Simulation summary

PBEsol gives Ni3CdBiS2 [No. 166] a unit cell volume (hexagonal axes) of 340.8 Å³, a number of formula units Z of 3 and a volume per atom of 16.23 Å³.
LAK gives orthorhombic calcium tin oxide a unit cell volume of 253.0 Å³, a number of atoms in the cell of 20 and a volume per atom of 12.65 Å³.
PBE gives KCuCrSe3 [No. 63] a conventional cell volume (Z = 4) of 554.2 Å³.
PET-OMat-S (machine-learned potential) gives Mg3ReH7 [P63/mmc] a conventional cell volume (Z = 2) of 215.6 Å³.
HSE06 gives Ca2ZnCdAsP [No. 6] a conventional cell volume of 285.5 Å³ and a number of formula units Z of 2.
r2SCAN+U predicts that NiMnTeO6 [No. 102] has a volume of the unit cell of 185.0 Å³, a number of formula units Z of 2 and a volume per atom of 10.28 Å³.
r2SCAN+U predicts that Ba2Sr6Cu3Co5O24 [No. 3] has a conventional cell volume (40 atoms) of 462.4 Å³ and a volume per atom of 11.56 Å³.
PBEsol predicts that ScAl2B5As8 [No. 8] has a unit-cell volume of 538.6 Å³ and a number of atoms in the cell of 32.
MACE-MPA-0 (machine-learned potential) gives TaCrN2 [P3m1] a cell volume (4 atoms) of 44.07 Å³.
PBE gives Cr2Ta4O13 [No. 12] a volume of the conventional unit cell (38 atoms) of 505.8 Å³ and a volume per atom of 13.31 Å³.
PBE gives VNbCN [No. 156] a cell volume (4 atoms) of 39.71 Å³.
PBE predicts that ordered SrZr0.5Ti0.5O3 [No. 123] has a unit cell volume of 133.6 Å³ and a number of atoms in the cell of 10.
rVV10 gives C7H11NO4 [No. 4] a volume of the conventional unit cell (Z = 2) of 362.8 Å³.
r2SCAN predicts that Cu5GeP [No. 123] has a unit cell volume of 90.09 Å³ and a number of atoms in the cell of 7.
r2SCAN gives NaPt2Te3 [No. 166] a volume of the unit cell (hexagonal axes) of 1016 Å³, a number of formula units Z of 6 and a volume per atom of 28.22 Å³.
vdW-DF-C09 predicts that WO2 [P21/c] has a unit cell volume (Z = 4) of 119.4 Å³.